{"compound": "PbB2O4", "space_group": "R-3", "method": "r²SCAN", "volume of the unit cell (hexagonal axes, 63 atoms) [Å³]": 817.1}
{"compound": "TbTlF6", "space_group": "Amm2", "method": "r²SCAN+rVV10", "conventional cell volume [Å³]": 189.4, "number of formula units Z": 2, "volume per atom [Å³]": 11.84}
{"compound": "TiHfN", "space_group": "Cmmm", "method": "SevenNet-0 (machine-learned potential)", "unit-cell volume [Å³]": 167.7, "number of atoms in the cell": 12}
{"compound": "La2Sr3Sb4", "space_group": "P2_1/c", "method": "r²SCAN", "cell volume [Å³]": 633.6, "number of atoms in the cell": 18, "volume per atom [Å³]": 35.20}